Au8AlSn2 (C2/m, No. 12) was studied in r2SCAN, where its conventional cell volume (22 atoms) equals 434.1 Å³.
C21H14N4 (P-1, No. 2) was studied in r²SCAN+rVV10, where its conventional cell volume (78 atoms) equals 829.1 Å³.
Within MS2, Pt2NiCuAl5 (P3m1, No. 156) is found to have a conventional cell volume of 145.2 Å³ and a number of atoms in the cell of 9.
Within r²SCAN+U, Na3Ce5Cl18 (P-6) is found to have a conventional cell volume of 647.1 Å³ and a number of atoms in the cell of 26.
Within optB86b-vdW, TiNbN (P4/nmm, No. 129) is found to have a conventional cell volume (6 atoms) of 76.50 Å³.
ZrVC2 (P63/mmc, No. 194) was studied in PBEsol, where its conventional cell volume (8 atoms) equals 84.96 Å³ and its volume per atom equals 10.62 Å³.
Within PBE, orthorhombic GeS2 (Fdd2) (remark: it relaxed far from the starting structure) is found to have a conventional cell volume (72 atoms) of 2140 Å³ and a volume per atom of 29.72 Å³.
Hg2ZnO3 (Cmc21, No. 36) was studied in PBEsol, where its conventional cell volume equals 369.2 Å³, its number of formula units Z equals 4 and its volume per atom equals 15.38 Å³.
Sn4Os3O14 (Pmn21, No. 31) was studied in r2SCAN, where its conventional cell volume equals 481.3 Å³, its number of formula units Z equals 2 and its volume per atom equals 11.46 Å³.
Within PBEsol, TiAuZn2 (P4/mmm, No. 123) is found to have a conventional cell volume of 60.97 Å³ and a number of atoms in the cell of 4.
BaCdCu2Hg (F222) was studied in PBEsol, where its conventional cell volume (Z = 4) equals 443.7 Å³.
Ba3Tb2P4S16 (Pbcn, No. 60) was studied in PBE0, where its conventional cell volume equals 2559 Å³ and its number of atoms in the cell equals 100.
wurtzite InP (P63mc) was studied in LDA, where its conventional cell volume equals 99.55 Å³, its number of formula units Z equals 2 and its volume per atom equals 24.89 Å³.
SrCaAg4S4 (C2/m, No. 12) was studied in r2SCAN, where its conventional cell volume equals 430.7 Å³ and its number of formula units Z equals 2.
Within BEEF-vdW, NbV3Cr2Co2 (I4mm, No. 107) is found to have a conventional cell volume (Z = 2) of 206.0 Å³.
TiRhAs (F-43m) was studied in r²SCAN+rVV10, where its conventional cell volume (12 atoms) equals 199.2 Å³ and its volume per atom equals 16.60 Å³.
Within r2SCAN, In3Ga8Sn3 (Immm, No. 71) is found to have a conventional cell volume (Z = 2) of 629.4 Å³.
Within MACE-MPA-0 (machine-learned potential), CsAcTe2 (Cmcm, No. 63) is found to have a conventional cell volume (Z = 4) of 752.3 Å³ and a volume per atom of 47.02 Å³.
Cd3ZnS4 (P-43m, No. 215) was studied in r²SCAN+rVV10, where its conventional cell volume equals 187.5 Å³ and its number of atoms in the cell equals 8.
NbWAl (Imma, No. 74) was studied in r2SCAN, where its conventional cell volume equals 198.4 Å³ and its number of atoms in the cell equals 12.
Within PBEsol, CaZnO2 (Pnma, No. 62) is found to have a conventional cell volume of 188.8 Å³ and a number of formula units Z of 4.
Within r²SCAN+D3(BJ), ilmenite-type LiTaO3 (R-3, No. 148) is found to have a conventional cell volume (hexagonal axes) of 329.6 Å³ and a number of atoms in the cell of 30.
BaPbBiSb (Pmmm, No. 47) was studied in r²SCAN+rVV10, where its conventional cell volume equals 129.6 Å³ and its number of formula units Z equals 1.
Within PET-OMat-S (machine-learned potential), AgCo3Al4 (P4/mmm, No. 123) is found to have a conventional cell volume (Z = 1) of 102.7 Å³ and a volume per atom of 12.84 Å³.